Computed values

When zircon-type yttrium phosphate is calculated with r2SCAN, the average Bader charge of Y is 2.35 e, the average Bader charge of P is 3.88 e and the average Bader charge of O is -1.56 e. We ran r2SCAN on Ga₄Ir₂Sc (R3̄m, rhombohedral) and found that its average Bader charge of Sc is 1.56 e, its average Bader charge of Ir is -1.60 e and its average Bader charge of Ga is 0.41 e.